Compound, Symmetry, System, Functional, Remark, Result
rutile GeO2, -, (As_Ge + V_Ge) complex, HSE, As_Ge–v_Ge can rearrange into a lower defect, μ_spin(q = -2) 1 μ_B; μ_spin(q = -3) 0 μ_B
AlS, #194, -, r²SCAN+rVV10, -, average volume per atom 21.8 Å³/atom
HfVCAs, P-3m1, -, r²SCAN, -, Hf 5d partial density of states at the Fermi level per eV per Hf atom 0.31; V 3d partial density of states at the Fermi level per eV per V atom 0.51; C 2p partial density of states at the Fermi level per eV per C atom 0.044; As 4s partial density of states at the Fermi level per eV per As atom 0.009; As 4p partial density of states at the Fermi level per eV per As atom 0.089
BiAuAs, #156, -, r²SCAN, -, enthalpy of formation 0.05 eV atom⁻¹
Pd2RuSe2, Ibam, -, r²SCAN, -, theoretical energy band gap 0.00 eV
KV5S8, Cm, -, HSE, -, "theoretical smallest direct band-gap energy Eg,dir 1.42 eV"
HfSn2O6, P-31m, +1.2% uniaxial strain along [0001], r²SCAN, -, εs 16.2
Cu2ZnO4, I41/amd, at 300 K, r²SCAN, -, "median group speed of heat-carrying modes in the direction of best heat conduction 3.0 km s⁻¹; median τph (heat carriers, highest-κ direction) 14 ps"
CuMn(CO3)2, P2/c, -, r²SCAN+U, -, average volume per atom 9.9 Å³/atom
TiFe2Li2O5, #1, -, r²SCAN+U, -, Bader partial charge averaged over Li sites 0.90 e; Bader partial charge averaged over Fe sites 1.44 e; Bader partial charge averaged over Ti sites 2.34 e; Bader partial charge averaged over O sites -1.40 e
Zn4Na3F12, #204, -, r²SCAN, -, g(EF) 0.26 per eV per atom
hcp Ru, #194, -1.5% uniaxial strain parallel to [11-20], r²SCAN, -, lowest ω_opt(Γ) (< 0 if imaginary) 194.5 cm-1
CoFe4Ti5, #123, -, r²SCAN, -, "Ti 3d orbital occupancy per atom 2.9; titanium 3d band centre (filled states only, Fermi level at zero) -2.28 eV; Fe 3d orbital occupancy per atom 7.0; iron 3d band centre (filled states only, Fermi level at zero) -1.93 eV; Co 3d orbital occupancy per atom 7.8; cobalt 3d band centre (filled states only, Fermi level at zero) -2.50 eV"
orthorhombic Si2N2O(110) on top of orthorhombic InBr(010), -, -, r²SCAN+rVV10, -, ideal work of separation 0.89 J m-2; shortest interatomic distance across the interface 2.18 Å; dipole-induced potential shift at the interface 1.31 eV
SrSnTa2O7, I-4m2, -, r²SCAN, -, enthalpy of formation -2.83 eV atom⁻¹
MgO(001) (rock salt structure) with a CoAl(110) overlayer, -, -, r²SCAN+rVV10 with HSE06 band edges, -, electron barrier height 3.89 eV